Simulation summary

Task: estimate the r2SCAN+rVV10 result for manganese chromium telluride (MnCr3Te8) in R-3m.
Answer: occupation n_5p per Te atom 4.3 and band center ε_5p − EF of occupied Te states -2.49 eV

Q: What does r2SCAN+U give for BaCu2(PO4)2·H2O in P2_12_12_1?
A: The occupation n_5p per Ba atom is 6.0, the barium 5p band centre (filled states only, valence band top at zero) is -10.24 eV, the occupation n_3d per Cu atom is 9.2, the copper 3d band centre (filled states only, valence band top at zero) is -3.26 eV, the occupation n_1s per H atom is 0.4 and the hydrogen 1s band centre (filled states only, valence band top at zero) is -7.33 eV.

Q: What does r2SCAN give for the Sc-Mn-Bi compound Sc6MnBi2 in P-62m?
A: The occupation n_3d per Sc atom is 1.9, the band center ε_3d − EF of occupied Sc states is -1.56 eV, the occupation n_3d per Mn atom is 5.6, the band center ε_3d − EF of occupied Mn states is -2.95 eV, the occupation n_6s per Bi atom is 1.7 and the band center ε_6s − EF of occupied Bi states is -11.74 eV.

Task: estimate the r2SCAN result for the V-Co-Rh-Zn compound VCoRhZn in P4mm.
Answer: occupation n_3d per V atom 3.9, band center ε_3d − EF of occupied V states -2.56 eV, occupation n_3d per Co atom 7.8, band center ε_3d − EF of occupied Co states -2.51 eV, occupation n_4d per Rh atom 8.4 and band center ε_4d − EF of occupied Rh states -3.21 eV

Task: estimate the r2SCAN result for Ni3ZnGa3 in R-3m.
Answer: occupation n_4p per Ga atom 2.5 and band center ε_4p − EF of occupied Ga states -4.26 eV

Task: estimate the r2SCAN+rVV10 result for thallium mercury bromide (Tl2HgBr2) in P2_1/m.
Answer: occupation n_6s per Tl atom 1.9, thallium 6s band centre (filled states only, valence band top at zero) -4.57 eV, occupation n_6p per Tl atom 1.0, occupation n_5d per Hg atom 10, mercury 5d band centre (filled states only, valence band top at zero) -5.96 eV and occupation n_4p per Br atom 5.4

Task: estimate the r2SCAN+rVV10 result for diyttrium trisulfide in R-3c.
Answer: occupation n_4d per Y atom 1.7, occupation n_3p per S atom 4.8 and sulfur 3p band centre (filled states only, valence band top at zero) -1.57 eV

Q: What does r2SCAN give for TbH3 in Fm-3m?
A: The occupation n_5d per Tb atom is 2.0, the band center ε_5d − EF of occupied Tb states is -5.68 eV, the occupation n_1s per H atom is 1.1 and the band center ε_1s − EF of occupied H states is -5.79 eV.